Simulation summary

formula; space group; theory; result
LaAgSe2; P2_12_12_1; r2SCAN+rVV10; "nearest neighbours (Ag–Se) 2.69 Å; nearest neighbours (La–Se) 2.94 Å"
SrPbSn2Se4; P2/m; r2SCAN+rVV10; "nearest neighbours (Sn–Se) 3.02 Å; nearest neighbours (Sr–Se) 3.08 Å; nearest neighbours (Pb–Se) 3.09 Å"
BiInS2; R3m; r2SCAN+rVV10; "nearest neighbours (Bi–S) 2.76 Å; nearest neighbours (In–S) 2.92 Å"
TlPd2F8; C2/c; r2SCAN; "nearest neighbours (Pd–F) 1.95 Å; nearest neighbours (Tl–F) 2.12 Å"
Sr2RhPtN; P4/mmm; r2SCAN; "nearest neighbours (Rh–N) 1.87 Å; nearest neighbours (Sr–N) 2.67 Å; nearest neighbours (Sr–Pt) 3.26 Å"
LiTbGe; P-62m; r2SCAN; "nearest neighbours (Li–Ge) 2.69 Å; nearest neighbours (Tb–Ge) 2.99 Å"
K5CuAs2; R-3m; r2SCAN+rVV10; "nearest neighbours (Cu–As) 2.30 Å; nearest neighbours (K–As) 3.34 Å; nearest neighbours (K–Cu) 3.35 Å; nearest neighbours (K–K) 3.51 Å"
Y2HfInN; P4/mmm; r2SCAN; "nearest neighbours (Hf–N) 2.19 Å; nearest neighbours (Y–N) 2.43 Å; nearest neighbours (Y–In) 3.28 Å"
Sr4SiAt4; C2/m; r2SCAN+rVV10; "nearest neighbours (Sr–Si) 3.03 Å; nearest neighbours (Sr–At) 3.43 Å"
Pd9AuGa2; P4/mmm; r2SCAN; "nearest neighbours (Pd–Ga) 2.69 Å; nearest neighbours (Pd–Pd) 2.71 Å; nearest neighbours (Pd–Au) 2.81 Å"
Rh5SnB2; Immm; r2SCAN; "nearest neighbours (Rh–B) 2.15 Å; nearest neighbours (Rh–Sn) 2.76 Å"
SrTaIr; P4/nmm; r2SCAN; "nearest neighbours (Ta–Ir) 2.57 Å; nearest neighbours (Sr–Ta) 3.49 Å"
MgCu2In; Fm-3m; r2SCAN; "nearest neighbours (Cu–In) 2.73 Å; nearest neighbours (Mg–Cu) 2.73 Å"
Ce2OS2; Pnma; r2SCAN; "nearest neighbours (Ce–O) 2.33 Å; nearest neighbours (Ce–S) 2.84 Å"
ScPd2Sb; Fm-3m; r2SCAN; "nearest neighbours (Pd–Sb) 2.84 Å; nearest neighbours (Sc–Pd) 2.84 Å"
C12H12N4; C2/c; r2SCAN+rVV10; "nearest neighbours (H–N) 1.01 Å; nearest neighbours (C–H) 1.08 Å; nearest neighbours (N–N) 1.27 Å; nearest neighbours (C–N) 1.36 Å"